Simulation summary

| Formula | Space group | Theory | Remark | Result |
|---|---|---|---|---|
| RbKScF5 | Pmmm, no. 47 | TM | - | unit-cell volume (8 atoms) 151.0 Å³ |
| Heusler Cu2TiIn | Fm-3m, no. 225 | r2SCAN | - | unit cell volume 238.1 Å³; number of atoms in the cell 16 |
| Ba2TiSnO6 | Fm-3m, no. 225 | PBE | - | unit cell volume 551.8 Å³; number of formula units Z 4; volume per atom 13.79 Å³ |
| TiNiSi4 | P4/mmm, no. 123 | PBEsol | - | unit cell volume 86.59 Å³; number of atoms in the cell 6; volume per atom 14.43 Å³ |
| Zn2Ge5N8 | Pmn21, no. 31 | r2SCAN | - | volume of the conventional unit cell (Z = 2) 350.4 Å³ |
| Sr3Ni2O5 | Cmmm, no. 65 | SevenNet-l3i5 (machine-learned potential) | doubtful: it relaxed to a cell whose proportions differ from the given one's by over 8% | cell volume V (Z = 2) 289.3 Å³ |
| CoPSe | P213, no. 198 | optPBE-vdW | - | cell volume (12 atoms) 180.2 Å³ |
| Th2NiC2 | I4/mmm, no. 139 | r2SCAN | - | unit cell volume (10 atoms) 174.7 Å³ |